zinc-blende SiC, yttrium dopant on a silicon site (Y_Si), growth conditions most conducive to defect formation by r²SCAN with HSE06 band edges (remark: further charges may be stable) -> ΔE_f(q = 0) with the Fermi energy at the VBM 5.06 eV, ΔE_f(q = -1) with the Fermi energy at the VBM 6.20 eV
NiPt₂ (space group I4/mmm, no. 139) by r²SCAN + spin-orbit coupling -> m_orb(Ni) for M ∥ [110] 0.000 μB
TaW (space group Fd-3m, no. 227) by optPBE-vdW -> lowest zone-centre optic mode frequency (negative when imaginary) 158.2 cm^-1
LaPt2Au10 (space group Fmmm) by DFT-r2SCAN -> avg. Im ε_inter for λ from 800 to 2500 nm 36
MnFeSe₂I (space group Pmmm, no. 47) by r²SCAN+rVV10 -> computed VBM–CBM gap 0.0 eV
CoTiF₆ (space group R-3, no. 148), 300 K by r²SCAN+U -> cubic force at classical thermal amplitudes (% of harmonic) 20, Γ_4ph as a percentage of Γ_total for heat-carrying phonons 18, percentage of lattice thermal conductivity from wave-like tunnelling 9
Fr3Mn2Cl8 (space group C2/m) by DFT-HSE06 -> computed single-spin-channel band gap 6.18 eV
MnFe2PdNi2 (space group P4mm) by r²SCAN-L -> DOS near E_F (about ±0.2 eV) 0.702 states/eV per atom, electron spin polarization in an energy window around E_F -59.66 %, largest atomic spin magnetic moment 3.715 μB
Sr2Rh4GeAs3 (space group P-4m2) by DFT-r2SCAN -> unscreened Drude plasma energy 3.64 eV, minimum unscreened ħω_p over polarizations 2.25 eV, lowest volume plasmon energy E_p 16.16 eV, quasi-static Q_LSPR (−ε_1/ε_2) at 633 nm 0.33, α_s (opaque sample) 41 %, visible light transmission (VLT) through a 10 nm film 38 %
Nb₅Al₂C₃ (space group R-3m, no. 166) by DFT-r2SCAN -> RMS Fermi velocity v_F,rms 4.43 10⁵ m/s, a-axis plasma energy ħω_p 3.94 eV, plasma frequency ω_p along b 3.94 eV, Drude plasma frequency for E ∥ c 1.27 eV
FeScGeSe₅ (space group P2₁/m, no. 11) by r²SCAN+rVV10 -> net spin moment 0.0 μB per atom
Ag(111) on LiYF4(112) (scheelite structure) by r²SCAN+rVV10 -> interfacial distance 2.43 Å